Computed values

At the r²SCAN+rVV10 level, K6Bi2O (3-2-12) (R-3, rhombohedral) shows a surface formation energy of 0.33 J/m^2.
At the HISS level, AgAl3 (100) (P4/nmm, tetragonal) (t_film = 8.6 Å) (remark: doubtful: it includes the strain energy of another functional's geometry) shows a surface formation energy of 1.02 J/m^2.
According to r²SCAN+D3(BJ), SrAu2Zn2 (100) (I4/mmm, tetragonal) (t_film = 4.2 Å) has a surface formation energy of 1.07 J/m^2.
According to r²SCAN+rVV10, Tl3PmCl6 (10-1) (P21/c, monoclinic) (remark: perhaps lowered by a distortion) has a surface formation energy of 0.23 J/m^2.
According to r2SCAN, the (10-1) surface of Hf3Ti3N5 (Cm) has a surface formation energy of 1.64 J/m^2.
According to r2SCAN, the (0001) surface of P2O5 (P321) has a surface formation energy of 0.48 J/m^2.
At the r2SCAN level, Sc6In2O (311) (Fm-3m, cubic) shows a surface formation energy of 1.38 J/m^2.
According to r²SCAN+rVV10, CsTlSn2S3 (100) (C2, monoclinic) has a surface formation energy of 0.27 J/m^2.